Calculated properties

CoSn4 intermetallic in No. 125, under biaxial strain of +1% in the (001) plane, other dimensions fixed | PBEsol+DMFT | Sommerfeld coefficient γ: 5.625 mJ/(mol K²)
iron aluminum gallium germanide Fe2AlGaGe2 in No. 99 | PBEsol+DMFT | Sommerfeld coefficient γ: 9.438 mJ/(mol K²)
lanthanum calcium tin oxide La2CaSnO6 in No. 148 | DFT-PBEsol | wavenumber of the lowest-lying optical phonon at the Brillouin zone centre (negative if imaginary): 97.82 cm-1 | linear CTE α_avg (300 K): -0.099 ppm/°C | Gruneisen gamma at 300 K: -0.012 | isobaric heat capacity C_p at T = 300 K: 206.1 J/(mol K) | S(298.15 K): 239.9 J/(mol K)
Hf4BN2 in No. 63 | DFT-r2SCAN | distance to the convex hull: 57 meV atom⁻¹ | E_coh: 7.22 eV/atom | electronic density of states at the Fermi level N(E_F): 0.28 per eV per atom | Sommerfeld parameter γ from the bare DOS at E_F: 4.62 mJ/(mol K²) | mass density: 13.14 g/cm^3 | spin-orbit-corrected formation energy per atom: -1.333 eV/atom